Simulation summary

2H-tantalum disulfide by r2SCAN+rVV10 -> cell volume V (6 atoms) 118.2 Å³
Mn2WSi [Fm-3m] by r2SCAN+rVV10 -> cell volume V (16 atoms) 188.8 Å³
potassium palladium arsenide (K2PdAs2) [Cmcm] by DFT (PBE) -> cell volume V (20 atoms) 585.9 Å³
defect chalcopyrite CdIn2Se4 [I-4] by PET-OMat-S (machine-learned potential) -> cell volume V (14 atoms) 427.1 Å³
Sc3Cu2AuSi3 [Amm2] by vdW-DF2 -> cell volume V (Z = 2) 313.8 Å³
NaScMnCl6 [P312] by MACE-MPA-0 (machine-learned potential) (remark: doubtful: it relaxed to a cell whose proportions differ from the given one's by over 8%) -> cell volume V 249.6 Å³, number of formula units Z 1
potassium copper manganese sulfide (KCu3MnS4) [P-43m] by DFT (PBEsol) -> cell volume V (9 atoms) 183.6 Å³
HfNiIr intermetallic [P6_3/mmc] by DFT (r2SCAN) -> cell volume V (Z = 2) 88.20 Å³
zinc cadmium telluride (Zn2CdTe3) [Cmc2_1] by DFT (r2SCAN) -> cell volume V 735.0 Å³, number of formula units Z 4, volume per atom 30.62 Å³
HfZrIr2Ni2 [Pm] by hybrid DFT (HSE06) -> cell volume V 93.96 Å³, number of formula units Z 1
MoRh2Zn intermetallic [P4/mmm] by PET-OMAD-S (machine-learned potential) -> cell volume V (Z = 1) 54.93 Å³
Fe [P63/mmc] by DFT (r2SCAN) -> cell volume V (4 atoms) 48.76 Å³
Ag2In2TeSe3 [C2] by r2SCAN+rVV10 -> cell volume V 464.3 Å³, number of atoms in the cell 16
cadmium germanium nitride (CdGeN2) [P2_1/c] by DFT (PBE) -> cell volume V 231.2 Å³, number of atoms in the cell 16
Ga2InAs2Sb [P3m1] by DFT (PBEsol) -> cell volume V 158.9 Å³, number of atoms in the cell 6
iron aluminum germanide (Fe3AlGe) [Pm-3m] by PET-OMat-S (machine-learned potential) -> cell volume V 81.92 Å³, number of formula units Z 1
W3NbCN3 [P3m1] by DFT (PBEsol) -> cell volume V (8 atoms) 82.33 Å³, volume per atom 10.29 Å³
Ni10InSn5 intermetallic [Immm] by PET-OMat-S (machine-learned potential) -> cell volume V 462.2 Å³, number of atoms in the cell 32
HfZn4 [I4/m] by DFT (r2SCAN) -> cell volume V 157.0 Å³, number of formula units Z 2
KAgBr2 [P-3m1] by DFT (PBEsol) -> cell volume V (4 atoms) 112.2 Å³
TiSeS [R3m] by r2SCAN+rVV10 -> cell volume V (hexagonal axes, Z = 12) 746.3 Å³
Pt2CuAl intermetallic [P4/mmm] by AM05 -> cell volume V (Z = 1) 54.11 Å³
NbW2 [I4/mmm] by DFT (LDA) -> cell volume V (6 atoms) 96.03 Å³
CdZn3O4 [P-4m2] by revTPSS -> cell volume V (8 atoms) 103.9 Å³, volume per atom 12.99 Å³
T′-phase lanthanum cuprate by DFT (PBEsol) -> cell volume V 196.0 Å³, number of atoms in the cell 14
YCd2SbO6 [R3] by DFT (LDA) -> cell volume V (hexagonal axes) 383.6 Å³, number of atoms in the cell 30, volume per atom 12.79 Å³
RbCsH4P2O8 [Pm] by DFT (PBE) -> cell volume V (16 atoms) 237.7 Å³
molybdenum chromium antimonide (MoCrSb4) [Cm] by PET-OMat-S (machine-learned potential) -> cell volume V (12 atoms) 251.4 Å³
Hf5ZrRu6 [Cmmm] by DFT (PBEsol) -> cell volume V 397.7 Å³, number of formula units Z 2, volume per atom 16.57 Å³
Al2CO [I-42d] by DFT (PBEsol) -> cell volume V 179.6 Å³, number of atoms in the cell 16
BaCu intermetallic [Cmcm] by DFT (PBEsol) -> cell volume V (Z = 4) 249.6 Å³, volume per atom 31.20 Å³
MgSmZn [P-62m] by DFT (PBEsol) -> cell volume V (Z = 3) 214.1 Å³, volume per atom 23.79 Å³